Computed values

Compound  Space group  Theory  Result
TlKTe$_{2}$  I4/mcm  HSEsol  conventional cell volume 543.2 Å³; number of formula units Z 4
MoMgN$_{2}$  P$\bar{6}$m2  r2SCANh  unit-cell volume (Z = 4) 154.4 Å³
NiCu$_{6}$Ti  Pmm2  GGA-PBEsol  conventional cell volume (8 atoms) 94.22 Å³
Al5N4As  I-4m2  HSE  conventional cell volume (Z = 2) 244.7 Å³
La2MoO6  I-42m  GGA-PBE  cell volume V 302.3 Å³; number of atoms in the cell 18
SnCu$_{2}$Tl$_{2}$Te$_{4}$  Ibam  r²SCAN  cell volume V 1106 Å³; number of atoms in the cell 36
GaAlBiSb  Cc  PET-OMat-S (machine-learned potential)  volume of the conventional unit cell (16 atoms) 509.3 Å³
AlAg$_{2}$Ru$_{2}$As  P4mm  GGA-PBEsol  unit cell volume (Z = 1) 97.00 Å³; volume per atom 16.17 Å³
Ta$_{2}$MgLi$_{2}$O$_{7}$  Cm  r²SCAN  volume of the unit cell (Z = 2) 264.5 Å³
Ge$_{3}$C  R3m  GGA-PBE  volume of the unit cell (hexagonal axes, 12 atoms) 214.6 Å³; volume per atom 17.89 Å³
hexagonal Ni$_{3}$N  -  SevenNet-l3i5 (machine-learned potential)  conventional cell volume 78.64 Å³; number of atoms in the cell 8
Ag  -  GGA-PBE  unit-cell volume 71.38 Å³; number of atoms in the cell 4; volume per atom 17.85 Å³
Ga$_{4}$Cr  Im$\bar{3}$m  PET-OMat-S (machine-learned potential)  volume of the unit cell (10 atoms) 182.4 Å³
Sc2Pt11AuIn2  I4/mmm  PET-OMat-S (machine-learned potential)  volume of the unit cell 527.8 Å³; number of atoms in the cell 32
Ca2ZrTiO6  P4/mmm  GGA-PBEsol  unit cell volume 126.2 Å³; number of formula units Z 1
FeRuZrSi  Imm2  MACE-MPA-0 (machine-learned potential)  unit cell volume (8 atoms) 113.9 Å³
CrGe$_{2}$O$_{6}$  P4$_{2}$/mnm  GGA-PBE  unit cell volume 175.3 Å³; number of formula units Z 2
Sn$_{2}$SSe  Pmc2$_{1}$  LDA  volume of the unit cell (8 atoms) 195.1 Å³; volume per atom 24.38 Å³
Be$_{3}$ZnSe$_{4}$  P$\bar{4}$3m  HSE  unit-cell volume (8 atoms) 148.2 Å³; volume per atom 18.52 Å³
Ga$_{2}$CdGeN$_{4}$  I$\bar{4}$2m  r²SCAN  volume of the conventional unit cell 195.0 Å³; number of formula units Z 2; volume per atom 12.19 Å³
AgIr$_{2}$Y$_{2}$  Immm  GGA-PBEsol  volume of the unit cell 201.7 Å³; number of atoms in the cell 10
Pb$_{4}$Cd$_{3}$Mg$_{2}$  I4/mmm  r²SCAN  volume of the unit cell (Z = 2) 463.3 Å³
AuPd$_{2}$Mg  C2/m  HSE  volume of the conventional unit cell (Z = 2) 127.5 Å³
Cd2Hg3Te5  R3m  r²SCAN  volume of the conventional unit cell (hexagonal axes) 1062 Å³; number of formula units Z 3
C$_{16}$H$_{22}$O$_{8}$  P$\bar{1}$  MACE-MPA-0+D3(BJ) (machine-learned potential)  unit cell volume 448.0 Å³; number of atoms in the cell 46; volume per atom 9.739 Å³
TiFeSbO$_{6}$  P4$_{2}$nm  r2SCAN+U  unit cell volume 196.0 Å³; number of atoms in the cell 18
In$_{3}$Al$_{5}$Au$_{4}$  P$\bar{4}$2m  GGA-PBE  cell volume 247.7 Å³; number of formula units Z 1
Cd$_{4}$As$_{2}$Se  P$\bar{6}$m2  PET-OMAD-S (machine-learned potential)  conventional cell volume (7 atoms) 201.9 Å³
PbCd2SnTe4  Pmmm  r²SCAN  cell volume (Z = 1) 246.0 Å³; volume per atom 30.74 Å³
LiNa$_{7}$Se$_{4}$  P$\bar{4}$3m  LDA  volume of the conventional unit cell 285.9 Å³; number of formula units Z 1; volume per atom 23.83 Å³
VZrHf$_{2}$N$_{4}$  Pmm2  r²SCAN  unit cell volume 88.29 Å³; number of formula units Z 1; volume per atom 11.04 Å³
Pb$_{3}$SrTe$_{4}$  Cmmm  PET-OMat-S (machine-learned potential)  unit cell volume (Z = 2) 579.0 Å³; volume per atom 36.19 Å³